Q: What does r²SCAN give for the 99Ru Mössbauer spectrum of Pt2RuSc3Ge3 [Amm2, orthorhombic]?
A: The isomer shift against Ru metal (Ru) is -0.42 mm/s, the quadrupole coupling (Ru) is -0.08 mm/s, the field gradient Vzz (Ru) is -1.04 ×10²¹ V/m² and the field gradient's asymmetry (Ru) is 0.29.

Task: estimate the r²SCAN result for the 99Ru Mössbauer spectrum of PtRh2RuLa6 [R3, rhombohedral].
Answer: isomer shift against Ru metal (Ru) 0.26 mm/s, quadrupole coupling (Ru) -0.36 mm/s, field gradient Vzz (Ru) -4.65 ×10²¹ V/m² and field gradient's asymmetry (Ru) 0.00

Task: estimate the r²SCAN result for the 99Ru Mössbauer spectrum of RuNi5 [Cmmm, orthorhombic].
Answer: isomer shift against Ru metal (Ru) -0.06 mm/s, quadrupole coupling (Ru) 0.02 mm/s, field gradient Vzz (Ru) 0.28 ×10²¹ V/m² and field gradient's asymmetry (Ru) 0.82

Q: What does r²SCAN give for the 99Ru Mössbauer spectrum of Ru2ZrBa3O9 [P63/mmc, hexagonal]?
A: The isomer shift against Ru metal (Ru) is -0.24 mm/s, the quadrupole coupling (Ru) is 0.82 mm/s, the field gradient Vzz (Ru) is 10.6 ×10²¹ V/m² and the field gradient's asymmetry (Ru) is 0.00.

Task: estimate the r²SCAN result for the 99Ru Mössbauer spectrum of RuMgNd2O6 [P21/c, monoclinic].
Answer: isomer shift against Ru metal (Ru) -0.24 mm/s, quadrupole coupling (Ru) 1.35 mm/s, field gradient Vzz (Ru) 17.4 ×10²¹ V/m² and field gradient's asymmetry (Ru) 0.56

Task: estimate the r²SCAN result for the 99Ru Mössbauer spectrum of RuNiSrB2 [I-4m2, tetragonal].
Answer: isomer shift against Ru metal (Ru) 0.00 mm/s, quadrupole coupling (Ru) 0.73 mm/s, field gradient Vzz (Ru) 9.47 ×10²¹ V/m² and field gradient's asymmetry (Ru) 0.00

Task: estimate the r²SCAN result for the 99Ru Mössbauer spectrum of In3Ru2La3 [C2/m, monoclinic].
Answer: isomer shift against Ru metal (Ru) -0.35 mm/s, quadrupole coupling (Ru) 1.29 mm/s, field gradient Vzz (Ru) 16.7 ×10²¹ V/m² and field gradient's asymmetry (Ru) 0.69

Task: estimate the r²SCAN result for the 99Ru Mössbauer spectrum of RuMo3V6 [P21/m, monoclinic].
Answer: isomer shift against Ru metal (Ru) 0.17 mm/s, quadrupole coupling (Ru) -0.16 mm/s, field gradient Vzz (Ru) -2.09 ×10²¹ V/m² and field gradient's asymmetry (Ru) 0.24

Q: What does r²SCAN give for the 99Ru Mössbauer spectrum of RuMnLaSrO6 [Pc, monoclinic]?
A: The isomer shift against Ru metal (Ru) is -0.06 mm/s, the quadrupole coupling (Ru) is 0.14 mm/s, the field gradient Vzz (Ru) is 1.78 ×10²¹ V/m² and the field gradient's asymmetry (Ru) is 0.58.

Q: What does r²SCAN give for the 99Ru Mössbauer spectrum of Ru2SiB2 [I4/mmm, tetragonal]?
A: The isomer shift against Ru metal (Ru) is -0.20 mm/s, the quadrupole coupling (Ru) is -0.23 mm/s, the field gradient Vzz (Ru) is -2.97 ×10²¹ V/m² and the field gradient's asymmetry (Ru) is 0.00.

Q: What does r²SCAN give for the 99Ru Mössbauer spectrum of Ru4YAs12 [Im-3, cubic]?
A: The isomer shift against Ru metal (Ru) is -0.36 mm/s, the quadrupole coupling (Ru) is 0.60 mm/s, the field gradient Vzz (Ru) is 7.73 ×10²¹ V/m² and the field gradient's asymmetry (Ru) is 0.00.

Task: estimate the r²SCAN result for the 99Ru Mössbauer spectrum of RuLuGe [Pnma, orthorhombic].
Answer: isomer shift against Ru metal (Ru) -0.34 mm/s, quadrupole coupling (Ru) 0.32 mm/s, field gradient Vzz (Ru) 4.14 ×10²¹ V/m² and field gradient's asymmetry (Ru) 0.52

Task: estimate the r²SCAN result for the 99Ru Mössbauer spectrum of IrRuW2 [Pmma, orthorhombic].
Answer: isomer shift against Ru metal (Ru) -0.01 mm/s, quadrupole coupling (Ru) -0.04 mm/s, field gradient Vzz (Ru) -0.47 ×10²¹ V/m² and field gradient's asymmetry (Ru) 0.10

Q: What does r²SCAN give for the 99Ru Mössbauer spectrum of CaCoRuAs2 [I-4m2]?
A: The isomer shift against Ru metal (Ru) is -0.44 mm/s, the quadrupole coupling (Ru) is 0.13 mm/s, the field gradient Vzz (Ru) is 1.69 ×10²¹ V/m² and the field gradient's asymmetry (Ru) is 0.00.

Task: estimate the r²SCAN result for the 99Ru Mössbauer spectrum of Pt6RhRu [C2/m, monoclinic].
Answer: isomer shift against Ru metal (Ru) -0.40 mm/s, quadrupole coupling (Ru) -0.06 mm/s, field gradient Vzz (Ru) -0.72 ×10²¹ V/m² and field gradient's asymmetry (Ru) 0.64

Q: What does r²SCAN give for the 99Ru Mössbauer spectrum of RuFe3 [Pmmn, orthorhombic]?
A: The isomer shift against Ru metal (Ru) is -0.05 mm/s, the quadrupole coupling (Ru) is -0.19 mm/s, the field gradient Vzz (Ru) is -2.40 ×10²¹ V/m² and the field gradient's asymmetry (Ru) is 0.47.